{"formula": "K3Tl(TeO3)2", "sg": "P-3", "xc": "r2SCAN with the gap of HSE06, with independent particles", "film's extinction coefficient k at 532 nm": 0.00, "film's refractive index n at 532 nm": 1.91}